Calculated properties

Task: estimate the DFT (PBEsol) result for Pb2MnSc3 (space group P-3m1) (remark: doubtful: the cell and its end members may not have kept one structure).
Answer: mixing energy relative to Sc2Pb and Mn2Pb in the P63/mmc structure -42.88 meV per atom